First-principles data

Compound & Functional & Conduction band offset ΔE$_c$ (positive if lower in the bottom layer) [eV] \\
\hline
Sb$_2$Te$_2$Se/antimonene van der Waals heterostructure & r2SCAN+rVV10 with HSE06 band edges & -1.01 \\
GaSe/WSTe van der Waals heterostructure & r2SCAN+rVV10 with HSE06 band edges & -0.338 \\
MgAl$_2$S$_4$/PtO$_2$ van der Waals heterostructure & r2SCAN+rVV10 with HSE06 band edges & 1.88 \\
PtTeS on ZrSeS & r2SCAN+rVV10 with HSE06 band edges & -0.370 \\